First-principles data

SevenNet-l3i5 (machine-learned potential) run on gallium aluminum nitride (Ga2AlN3) (I-4m2, #119) finished: unit cell volume (Z = 2) = 136.3 Å³
HSE06+D3 run on ordered MgTe0.75S0.25 (I-42m, #121) finished: unit-cell volume = 465.1 Å³, number of atoms in the cell = 16
hybrid DFT (HSE06) run on chalcopyrite CuInS2 (I-42d) finished: conventional cell volume (16 atoms) = 344.7 Å³, volume per atom = 21.54 Å³
MACE-MPA-0 (machine-learned potential) run on Ti12CO3N2 (Cmm2, #35) finished: unit-cell volume = 447.3 Å³, number of atoms in the cell = 36
MACE-MPA-0 (machine-learned potential) run on Na2Li2V4SeS7 (Cm) finished: unit cell volume = 525.4 Å³, number of formula units Z = 2
DFT (r2SCAN) run on SrY4Mg5 intermetallic (P4/mmm, #123) finished: unit-cell volume = 292.9 Å³, number of formula units Z = 1, volume per atom = 29.29 Å³
DFT (PBEsol) run on Bi-V finished: volume of the conventional unit cell = 59.91 Å³, number of atoms in the cell = 2, volume per atom = 29.96 Å³
TPSS run on rubidium gold iodide (Rb2AuI) (R-3m, #166) finished: unit cell volume (hexagonal axes) = 600.8 Å³, number of formula units Z = 3
PBE+U run on manganese nickel gallium oxide (MnNiGaO4) (Imma, #74) finished: cell volume V = 306.0 Å³, number of formula units Z = 4
DFT (LDA) run on lanthanum yttrium oxide (LaYO3) (P21/m, #11) finished: cell volume = 177.5 Å³, number of formula units Z = 2
DFT (PBEsol) run on RbHS (Cmcm, #63) finished: unit cell volume = 297.8 Å³, number of formula units Z = 4
r²SCAN+rVV10 run on Rb5BiO4F2 (Amm2) finished: cell volume = 550.6 Å³, number of atoms in the cell = 24
optB88-vdW run on ScAsSe2Te (R3m, #160) finished: unit cell volume (hexagonal axes, 30 atoms) = 789.7 Å³
SevenNet-l3i5+D3(BJ) (machine-learned potential) run on NbTaO2Br4I2 (Cm, #8) finished: unit-cell volume = 548.8 Å³, number of formula units Z = 2
hybrid DFT (HSE06) run on PbRb2F2I4 (I4/mmm, #139) finished: unit cell volume (18 atoms) = 712.5 Å³
DFT (r2SCAN) run on lanthanum tantalum nitride (LaTa7N2) (P4/mmm, #123) finished: conventional cell volume = 177.5 Å³, number of formula units Z = 1
DFT (r2SCAN) run on Ir4SiP (P4/mmm, #123) finished: unit cell volume (6 atoms) = 86.76 Å³
r²SCAN+U run on vanadium oxide (V3O7) (C2/c, #15) finished: cell volume (Z = 12) = 1469 Å³, volume per atom = 12.24 Å³
hybrid DFT (HSE06) run on BiS2 (C2/c) finished: unit cell volume = 601.9 Å³, number of formula units Z = 8, volume per atom = 25.08 Å³
DFT (r2SCAN) run on Cu3AuSn (P213) finished: unit cell volume = 313.2 Å³, number of formula units Z = 4, volume per atom = 15.66 Å³
DFT (PBE) run on Sc2GaBi3 intermetallic (P-6m2, #187) finished: unit-cell volume = 173.2 Å³, number of formula units Z = 1
DFT (PBE) run on RbK2CsN2O16Br2 (C222, #21) finished: conventional cell volume = 865.9 Å³, number of formula units Z = 2
PET-OMAD-S (machine-learned potential) run on ordered Sc0.25In0.75N (P3m1, #156) finished: conventional cell volume (8 atoms) = 121.2 Å³
DFT (r2SCAN) run on chromium nickel hydride (Cr3NiH4) (P4/mmm, #123) finished: volume of the unit cell = 62.40 Å³, number of atoms in the cell = 8, volume per atom = 7.800 Å³
PET-MAD-S 1.6 (machine-learned potential) run on ZnLiNaGeSe4 (Pc, #7) finished: cell volume (Z = 2) = 409.0 Å³
DFT (PBE) run on TiCd intermetallic (P4/nmm, #129) finished: unit cell volume = 76.42 Å³, number of atoms in the cell = 4, volume per atom = 19.10 Å³
r²SCAN+rVV10 run on Li2Mn5As4 (I-42m) finished: volume of the conventional unit cell (22 atoms) = 422.6 Å³
DFT (r2SCAN) run on hexagonal Gd2O3 (P-3m1) finished: volume of the unit cell = 70.95 Å³, number of formula units Z = 1, volume per atom = 14.19 Å³
PET-OMAD-S (machine-learned potential) run on PdAgCuIn (P3m1) finished: conventional cell volume = 64.65 Å³, number of formula units Z = 1, volume per atom = 16.16 Å³
PET-OMat-S (machine-learned potential) run on potassium nickel iron arsenide (KNiFeAs2) (I-4m2, #119) finished: unit cell volume = 198.8 Å³, number of atoms in the cell = 10
DFT (PBEsol) run on FePt2Ni intermetallic (C2/m, #12) finished: unit cell volume (Z = 2) = 105.6 Å³
DFT (r2SCAN) run on half-Heusler NiYSb finished: cell volume = 253.7 Å³, number of atoms in the cell = 12